{"compound": "ThNaCsF6", "space_group": "P-3", "method": "r²SCAN", "effective mass of electrons [m_0]": 11.00}
{"compound": "YCdAsSe", "space_group": "R3m", "method": "vdW-DF-cx", "effective mass of electrons [m_0]": 0.16}
{"compound": "BaLuCuS2Se", "space_group": "Cmcm", "method": "r²SCAN", "effective mass of electrons [m_0]": 0.60}
{"compound": "C21H13CdNO4", "space_group": "P-1", "method": "r2SCAN+rVV10", "effective mass of electrons [m_0]": 10.00}
{"compound": "Al4SiO8", "space_group": "C2/m", "system": "-1.2% biaxial strain in the (001) plane", "method": "r²SCAN", "effective mass of electrons [m_0]": 0.42}
{"compound": "Sn2ZrS3Se3", "space_group": "R3", "method": "HSE06+D3(BJ)", "effective mass of electrons [m_0]": 0.50}
{"compound": "vacancy-ordered double perovskite cesium hexachloroplatinate", "system": "+0.8% uniaxial strain along [110]", "method": "WC", "remark": "doubtful", "effective mass of electrons [m_0]": 0.86}
{"compound": "ZnCd2Rb3F9", "space_group": "P-3m1", "method": "r²SCAN", "effective mass of electrons [m_0]": 0.46}
{"compound": "cubic rubidium cadmium fluoride", "method": "GGA-PBEsol", "effective mass of electrons [m_0]": 0.42}
{"compound": "Cd6S2Se3Te", "space_group": "Pm", "system": "+1.6% uniaxial strain along [001], other dimensions held", "method": "r²SCAN", "effective mass of electrons [m_0]": 0.10}
{"compound": "strontium pyrovanadate", "space_group": "C2/m", "method": "r2SCAN+D3(BJ)", "remark": "doubtful", "effective mass of electrons [m_0]": 2.33}
{"compound": "SnBe2GeP2As2", "space_group": "C2", "method": "optPBE-vdW", "remark": "doubtful", "effective mass of electrons [m_0]": 0.32}
{"compound": "methane", "space_group": "I-43m", "method": "r²SCAN", "effective mass of electrons [m_0]": 0.64}
{"compound": "RuRb2Cl2F4", "space_group": "C2/m", "method": "r2SCAN+rVV10", "effective mass of electrons [m_0]": 11.00}
{"compound": "K2Ag2MgCl6", "space_group": "R-3m", "method": "r2SCAN+rVV10", "effective mass of electrons [m_0]": 0.40}
{"compound": "SrS2O6", "space_group": "R3", "method": "rVV10", "remark": "doubtful", "effective mass of electrons [m_0]": 1.99}
{"compound": "Cu4Hf2Se5S", "space_group": "Pm", "method": "TASK", "remark": "doubtful", "effective mass of electrons [m_0]": 0.87}
{"compound": "PdAgLiF5", "space_group": "C2/c", "method": "r²SCAN", "effective mass of electrons [m_0]": 11.00}
{"compound": "La2GeO7C", "space_group": "P-1", "method": "r²SCAN", "effective mass of electrons [m_0]": 12.00}
{"compound": "GaZn2CuTe4", "space_group": "I-42m", "method": "HSE06 with spin-orbit coupling where it matters, over all directions", "effective mass of electrons [m_0]": 0.18}
{"compound": "Ta2MnRa3O9", "space_group": "P-3m1", "method": "r2SCAN+U", "effective mass of electrons [m_0]": 1.20}
{"compound": "PtPd3Rb2O6", "space_group": "R-3m", "method": "r²SCAN", "effective mass of electrons [m_0]": 5.10}
{"compound": "rhombohedral BiAlO3", "space_group": "R3c", "system": "+1.2% uniaxial strain along [11-20]", "method": "MS2", "effective mass of electrons [m_0]": 0.36}
{"compound": "ordered ZnS0.8Te0.2", "space_group": "I-4", "method": "BLYP+D3(BJ)", "effective mass of electrons [m_0]": 0.15}
{"compound": "Sn2IrCoNb2", "space_group": "Pm", "method": "r²SCAN", "effective mass of electrons [m_0]": 0.31}
{"compound": "Sn2SrBa2O7", "space_group": "I4/mmm", "method": "GGA-PBEsol", "effective mass of electrons [m_0]": 0.35}
{"compound": "Bi3CuO6", "space_group": "P2/m", "method": "MGGAC", "remark": "doubtful", "effective mass of electrons [m_0]": 5.30}
{"compound": "GaIn3Se3S", "space_group": "Cm", "method": "DFT-LDA", "effective mass of electrons [m_0]": 0.11}
{"compound": "Na2K4Si6O15", "space_group": "C2/c", "method": "r²SCAN", "effective mass of electrons [m_0]": 0.52}
{"compound": "Fe2RaOS2", "space_group": "Pmmn", "method": "r²SCAN", "effective mass of electrons [m_0]": 6.00}
{"compound": "InYTe2", "space_group": "Amm2", "method": "r2SCAN+rVV10", "effective mass of electrons [m_0]": 0.08}
{"compound": "NiCu2F9", "space_group": "C2", "method": "r2SCAN+U", "effective mass of electrons [m_0]": 11.00}